| formula | space group | functional | result |
|---|---|---|---|
| Re2O5(SO4)2 | Pba2 | r2SCAN+rVV10 | average Re Bader charge 3.04 e; average S Bader charge 4.06 e; average O Bader charge -1.09 e |
| C₂H₄N₁₂ | P2₁/c, monoclinic | r2SCAN+rVV10 | average C Bader charge 1.53 e; average H Bader charge 0.47 e; average N Bader charge -0.41 e |